| crystal | symmetry | functional | result |
|---|---|---|---|
| ordered Ge0.5Sn0.5 | Pmna, orthorhombic | GFN1-xTB (tight binding) | unit cell volume (8 atoms) 226.2 Å³ |
| rock-salt copper monobromide | - | r2SCAN | unit-cell volume (8 atoms) 153.4 Å³; volume per atom 19.17 Å³ |